Crystal  Space group  Functional  Remark  Result
Cs₃SbS₂F₄  P-1, No. 2  r2SCAN+rVV10  -  total magnetic moment 0.00 μB/formula unit
CoZrI₄Br₂  C2/m, No. 12  r2SCAN+U  -  net moment 0.00 μB/formula unit
Sc₄Zr₂Ti₃Al₁₉  P4/mmm, No. 123  BEEF-vdW  the magnetic order is undecided  net magnetic moment 0.64 μB per formula unit
KTi₅O₈  Cm, No. 8  r²SCAN  -  total spin moment 2.00 μB/formula unit